Calculated properties

Formula	Space group	Functional	Result
Rb3ScTh2Te6	C2/m	r2SCAN+rVV10	average QTAIM charge of Rb 0.76 e; average QTAIM charge of Sc 1.63 e; average QTAIM charge of Th 1.91 e; average QTAIM charge of Te -1.29 e
AgBiBr4	P2/m	r2SCAN+rVV10	average QTAIM charge of Ag 0.51 e; average QTAIM charge of Bi 1.51 e; average QTAIM charge of Br -0.51 e
Rb2MgHf2Se6	C2/m	r2SCAN+rVV10	average QTAIM charge of Rb 0.81 e; average QTAIM charge of Mg 1.69 e; average QTAIM charge of Hf 2.14 e; average QTAIM charge of Se -1.26 e
Ba2Zn4GaAl3	P-4m2	r2SCAN	average QTAIM charge of Ba 1.18 e; average QTAIM charge of Zn -0.75 e; average QTAIM charge of Ga -0.34 e; average QTAIM charge of Al 0.33 e
K2Cu2TiS4	P42/mcm	r2SCAN	average QTAIM charge of K 0.83 e; average QTAIM charge of Cu 0.46 e; average QTAIM charge of Ti 1.69 e; average QTAIM charge of S -1.07 e
La6Zn7	R-3m	r2SCAN	average QTAIM charge of La 0.75 e; average QTAIM charge of Zn -0.65 e
Ti10CuSb5	I422	r2SCAN	average QTAIM charge of Ti 0.97 e; average QTAIM charge of Cu -1.30 e; average QTAIM charge of Sb -1.68 e
BaZnCl4	Pnna	r2SCAN+rVV10	average QTAIM charge of Ba 1.63 e; average QTAIM charge of Zn 1.18 e; average QTAIM charge of Cl -0.70 e